First-principles data

We ran r2SCAN on Hf on Ge's site next to N on O's site in α-quartz GeO2 (P3121) and found that its pair binding energy (positive means attraction) for $\mathrm{Hf_{Ge}}^{0}$ + $\mathrm{N_{O}}^{+1}$ -> ($\mathrm{Hf_{Ge}}$-$\mathrm{N_{O}}$)$^{+1}$ is 0.20 eV, its pair binding energy (positive means attraction) for $\mathrm{Hf_{Ge}}^{0}$ + $\mathrm{N_{O}}^{0}$ -> ($\mathrm{Hf_{Ge}}$-$\mathrm{N_{O}}$)$^{0}$ is -0.52 eV and its pair binding energy (positive means attraction) for $\mathrm{Hf_{Ge}}^{0}$ + $\mathrm{N_{O}}^{-1}$ -> ($\mathrm{Hf_{Ge}}$-$\mathrm{N_{O}}$)$^{-1}$ is -0.61 eV.
When a vacancy–N defect pair (VO–NO) in wurtzite zinc oxide is calculated with PBE0, the pair binding energy (positive means attraction) for $\mathrm{N_{O}}^{0}$ + $\mathrm{Va_{O}}^{+2}$ -> ($\mathrm{N_{O}}$-$\mathrm{Va_{O}}$)$^{+2}$ is 0.24 eV, the pair binding energy (positive means attraction) for $\mathrm{N_{O}}^{-1}$ + $\mathrm{Va_{O}}^{+2}$ -> ($\mathrm{N_{O}}$-$\mathrm{Va_{O}}$)$^{+1}$ is 1.09 eV and the pair binding energy (positive means attraction) for $\mathrm{N_{O}}^{-1}$ + $\mathrm{Va_{O}}^{0}$ -> ($\mathrm{N_{O}}$-$\mathrm{Va_{O}}$)$^{-1}$ is 0.09 eV.